Simulation summary

r2SCAN predicts that HgMg2Te4Zn (#160) has a unit cell volume (hexagonal axes) of 788.2 Å³ and a number of formula units Z of 3.